First-principles data

YBiO4 (C2/c) | r2SCAN meta-GGA | cell volume V (Z = 4): 316.6 Å³
K2V3O8 (P4bm) | r2SCAN meta-GGA | volume of the conventional unit cell (26 atoms): 414.4 Å³ | volume per atom: 15.94 Å³
TiWO5 (Amm2) | DFT (PBE) | cell volume: 186.1 Å³ | number of atoms in the cell: 14
Nb6O3Si2C (C2) | r2SCAN meta-GGA | unit cell volume (24 atoms): 312.3 Å³